Mg₂TiIn₄ (I4/mmm) by r2SCAN meta-GGA -> total magnetic moment per formula unit 0.00 μB
LaFe₂P₂ (I4/mmm) by r2SCAN meta-GGA -> magnetic moment per formula unit 0.00 μB
Cs₂VAs₂ (Ibam) by r2SCAN+rVV10 (remark: the magnetic order is undecided) -> net magnetic moment 0.00 μB per formula unit
FeTi₄Sn₃O₁₆ (Cmmm) by r2SCAN+U -> net moment per formula unit 0.00 μB